tetragonal Ta$_2$Cu [I4/mmm] by r²SCAN -> unit-cell volume (6 atoms) 96.12 Å³, volume per atom 16.02 Å³
monoclinic Bi$_2$Ge$_2$O$_7$ [C2/m] by HSE -> unit-cell volume 328.7 Å³, number of formula units Z 2
monoclinic Ca$_2$Os$_2$O$_7$ [C2] by r²SCAN -> unit cell volume (132 atoms) 1614 Å³, volume per atom 12.23 Å³
orthorhombic CaCuGe [Pnma] by r²SCAN -> cell volume V (36 atoms) 684.0 Å³
monoclinic TiVGeSi$_3$ [C2] by GGA-PBE -> cell volume V (12 atoms) 167.3 Å³
tetragonal NaRhSn [P4/nmm] by r²SCAN -> volume of the conventional unit cell 135.4 Å³, number of formula units Z 2
rhombohedral SbGaSe$_2$Te [R3m] by PBE+D3(BJ) -> cell volume (hexagonal axes) 383.5 Å³, number of atoms in the cell 15
SrTi2HfO6 [R32] by SevenNet-0 (machine-learned potential) -> unit cell volume (hexagonal axes) 353.1 Å³, number of formula units Z 3
YGeAs [P3m1] by r²SCAN -> unit cell volume (Z = 2) 149.8 Å³, volume per atom 24.97 Å³
orthorhombic indium monoantimonide [Cmcm] by r²SCAN -> volume of the unit cell (24 atoms) 697.0 Å³, volume per atom 29.04 Å³
trigonal ordered Mg$_{0.5}$Zn$_{0.5}$O [P3m1] by GGA-PBEsol -> cell volume (12 atoms) 142.3 Å³
SiTe [Cm] by DFT-LDA -> volume of the conventional unit cell 233.9 Å³, number of formula units Z 4